Computed values

| Formula | Symmetry | Case | Method | Calculated band gap with spin-orbit coupling [eV] | measured |
|---|---|---|---|---|---|
| La3Ir3Zn2 | Cmcm | - | r²SCAN | 0.00 | - |
| BaAu$_{2}$Sb$_{2}$ | P2$_{1}$/m, monoclinic | - | r2SCAN+rVV10 | 0.00 | - |
| cubic BaPbO3 | Pm-3m | - | HSE | 0.00 | - |
| Ba$_{2}$Rh$_{3}$IrSb$_{4}$ | P$\bar{4}$m2, tetragonal | - | r²SCAN | 0.00 | - |
| Ta$_{4}$FeCu | P4/mcc, tetragonal | - | r²SCAN | 0.00 | - |
| Sr$_{2}$AgAu$_{4}$Al$_{3}$ | P$\bar{4}$m2, tetragonal | - | r²SCAN | 0.00 | - |
| Ag$_{2}$Au$_{9}$Zn$_{4}$ | P$\bar{3}$m1, trigonal | - | r²SCAN | 0.00 | - |
| Y$_{3}$WC$_{3}$ | Cmcm, orthorhombic | - | r²SCAN | 0.00 | - |
| LiBa$_{4}$Bi$_{3}$O$_{12}$ | Im$\bar{3}$m, cubic | - | HSE | 1.94 | - |
| Co$_{2}$TaTe$_{6}$ | C2/m, monoclinic | - | r2SCAN+rVV10 | 0.00 | - |
| Ba4PtCu | P2/m | - | r2SCAN+rVV10 | 0.00 | - |
| Mg$_{6}$PdSb$_{2}$ | P$\bar{6}$2m, hexagonal | - | r²SCAN | 0.00 | - |
| Zr$_{4}$Re$_{2}$N | Fd$\bar{3}$m, cubic | - | r²SCAN | 0.00 | - |
| PtCu$_{7}$Zn$_{4}$ | P$\bar{1}$, triclinic | - | r²SCAN | 0.00 | - |
| Pt$_{2}$Te$_{3}$ | R$\bar{3}$m, rhombohedral | - | r2SCAN+rVV10 | 0.00 | - |
| SrZn$_{2}$Bi$_{2}$ | P$\bar{3}$m1, trigonal | - | HSE | 0.00 | - |
| K2 O12 Te3 U1 | R-3m | - | r²SCAN | 0.00 | - |
| Ba$_{0.619}$Pb$_{0.381}$TiO$_{3}$ | P4mm, tetragonal | random alloy | HSE | 3.48 | - |
| NpCr$_{2}$Si$_{2}$ | I4/mmm, tetragonal | - | r²SCAN | 0.00 | - |
| La3PtNTe | P21/m | - | HSE | 0.00 | - |
| LaIrSi$_{3}$ | I4mm, tetragonal | - | r²SCAN | 0.00 | band gap = 0 eV (a metal, no gap) |
| Sn$_{6}$Te$_{3}$SeS$_{2}$ | C2/m, monoclinic | - | r2SCAN+rVV10 | 0.08 | - |
| ScIrPdAl | F$\bar{4}$3m, cubic | - | r²SCAN | 0.00 | - |
| Mg$_{5}$Sn$_{3}$Si$_{2}$P$_{10}$ | I$\bar{4}$, tetragonal | - | HSE | 2.28 | - |
| Zr$_{2}$IrAu | Amm2, orthorhombic | - | r²SCAN | 0.00 | - |
| HfPd$_{4}$Au$_{5}$ | P$\bar{1}$, triclinic | - | r²SCAN | 0.00 | - |
| HfZr3 | Pmm2 | - | r²SCAN | 0.00 | - |
| Hf4GaAlC2 | P-6m2 | - | r²SCAN | 0.00 | - |
| Y$_{2}$Hf$_{4}$Al$_{3}$N$_{3}$ | C2/c, monoclinic | - | r²SCAN | 0.00 | - |
| K$_{4}$Pa$_{3}$UO$_{12}$ | Im$\bar{3}$m, cubic | - | r²SCAN | 1.47 | - |
| Na$_{4}$Y$_{3}$BiO$_{8}$ | R$\bar{3}$m, rhombohedral | - | r²SCAN | 3.15 | - |